Task: estimate the r²SCAN result for LaAgBiO (P4/nmm).
Answer: formation energy from the elements -1.8 eV atom⁻¹

Task: estimate the r²SCAN result for LaNiAuGe2 (P4/nmm).
Answer: unscreened Drude plasma energy 4.73 eV, lowest principal unscreened plasma frequency 3.60 eV, energy of the lowest plasmon mode 14.54 eV, solar absorptance α_s (opaque) 45 %, light transmittance τ_v of a 10 nm layer 28 % and width of the photon-energy range with hyperbolic dispersion 0.00 eV

Task: estimate the r²SCAN result for PdAu5Ga4 (C2/m).
Answer: resistivity–mean free path product along the worst axis 16.0 ×10⁻¹⁶ Ω m²

Q: What does r²SCAN+rVV10 with HSE06 band edges give for the AgYTe2 (100)/LaYO3 (100) interface?
A: The barrier height for holes going from AgYTe2 to LaYO3 is 2.17 eV and the barrier height for electrons going from LaYO3 to AgYTe2 is -2.75 eV.

Task: estimate the r²SCAN result for Bi4O5F2 (P21).
Answer: average volume per atom 18 Å³ per atom

Q: What does r²SCAN give for YScMg14 (P4/mmm)?
A: The mean net atomic charge of Y from Bader analysis is 0.84 e, the mean net atomic charge of Sc from Bader analysis is 0.86 e and the mean net atomic charge of Mg from Bader analysis is -0.12 e.

Task: estimate the r²SCAN result for LaAgTa2O7 (I-4m2).
Answer: frequency ω of the strongest infrared-active mode 196 cm⁻¹, band strength A of the most intense IR absorption 4161 km/mol, total integrated IR intensity 12919 km/mol and highest polar longitudinal optical phonon frequency 898 cm⁻¹

Q: What does r²SCAN+rVV10 give for Rb2NaInAs2 (Ibam)?
A: The formation energy from the elements is -0.7 eV atom⁻¹.

Q: What does MS1 give for Mg3ZnTe4 (P-43m) (+1.5% biaxial strain in the (111) plane)?
A: The E_strained − E_unstrained is 3.142 meV atom⁻¹ and the mean in-plane stress σ_∥ (positive = tensile) is 1.022 GPa.

Q: What does HSE06 with spin-orbit coupling where it matters, averaged at 300 K give for KZn4As2P (P4/mmm)?
A: The direction-averaged hole mass from HSE06 is 0.72 mₑ.

Q: What does r²SCAN give for LaCeNi2Ge4 (Amm2)?
A: The La 5d partial density of states at the Fermi level per eV per La atom is 0.49, the La 4f partial density of states at the Fermi level per eV per La atom is 0.079, the Ce 5d partial density of states at the Fermi level per eV per Ce atom is 0.48, the Ce 4f partial density of states at the Fermi level per eV per Ce atom is 1.33, the Ni 3d partial density of states at the Fermi level per eV per Ni atom is 0.49 and the Ge 4s partial density of states at the Fermi level per eV per Ge atom is 0.035.

Q: What does LDA give for TiRh5 (Cmmm) (at 15 GPa)?
A: The calculated band-gap energy is 0.0 eV.